Calculated properties

Formula	Symmetry	Functional	Remark	Total (electronic + ionic) dielectric constant	measured
CaSnO3 (calcium stannate)	P2_1/c	r2SCAN	-	14	CaSnO3 (Pnma): static permittivity = 14 (ceramic)
InSbS	C2/m	r2SCAN and r2SCAN+rVV10	-	11	-
thortveitite (scandium disilicate)	C2/m	r2SCAN	-	10	-
Al3BN4	P-43m	LDA	-	9	-
Ti3Pt4Sb4	I-42m	r2SCAN	-	22	-
KCa(CO3)F (potassium calcium carbonate fluoride)	P-6m2	r2SCAN	-	7	-
BaSi6ON8	Imm2	r2SCAN	-	12	-
Cu2Ga2TeSe3	C2	r2SCAN	-	13	-
Ag2SiSe3	Cmc2_1	PBEsol	doubtful	13	-
BaMn(SO4)2	P321	r2SCAN+U and HSE06	-	8	-
BaCdO2	R-3m	PBEsol	-	26	-
cubic barium zirconate	Pm-3m	r2SCAN	-	54	static permittivity = 40 (perovskite, ceramic)